DFT results

According to HSE, the B-B pair (B(Ga)–B(Ga)) in alpha-GaN has a net spin moment (charge +1) of 1 μB and a net spin moment (charge 0) of 0 μB. According to HSE, the Sr-vacancy pair (Sr(Hf)–V(O)) in m-HfO2 (remark: the host may rearrange around Sr_Hf–v_O(+2); a lower state of Sr_Hf–v_O(+2) may be missing) has a net spin moment (charge +2) of 0 μB. According to HSE, the Ca-Sr pair (Ca(Zr)–Sr(Zr)) in monoclinic ZrO2 (remark: the host may rearrange around Ca_Zr–Sr_Zr(0)) has a net spin moment (charge 0) of 0 μB. According to HSE, the Al-vacancy pair (Al(Si)–V(C)) in β-SiC has a net spin moment (charge +1) of 0 μB and a net spin moment (charge 0) of 1 μB.